cobalt manganese ruthenium oxide CoMnRuO6 [P4_2nm, tetragonal] | r²SCAN+U | plasma energy 0.37 eV | r.m.s. Fermi speed 0.80 ×10⁵ m/s | electrical resistivity times electron MFP 316 ×10⁻¹⁶ Ω m² | ω_p,min 0.35 eV | ħω_p (max) 0.38 eV | ρλ along the most favorable axis 309 ×10⁻¹⁶ Ω m²
magnesium titanium oxide Mg6TiO8 [Fm-3m, cubic] | HSE06 | calculated minimum direct band gap 5.51 eV | calculated E_g^SOC 5.47 eV
Al5N3PAs [Imm2, orthorhombic] | r²SCAN | cell volume per atom 14.0 Å^3/atom
Mg3PdIn intermetallic [C2/m, monoclinic] | r²SCAN | EFG V_zz (Pd) 2.27 ×10²¹ V/m² | palladium electric field gradient (EFG) asymmetry parameter 0.49 | magnitude of C_Q(Pd) 36.3 MHz | max. NQR freq. (Pd) 10.4 MHz | EFG V_zz (In) 4.03 ×10²¹ V/m² | indium electric field gradient (EFG) asymmetry parameter 0.90
cobalt tungsten arsenide CoWAs2 [P6_3/mmc, hexagonal] | HSE06 | E_form -0.08 eV/atom
CuMgF4 [I4/mcm] | r²SCAN | splitting between the top valence band and the next same-spin band 0.00 eV
Ti2MnB2 [Cmmm] | r²SCAN (remark: without LO-TO splitting) | top zone-centre optical mode 807 1/cm
CoRhZnGa intermetallic [F-43m, cubic] | r²SCAN | magnetic moment per atom 0.00 μB/atom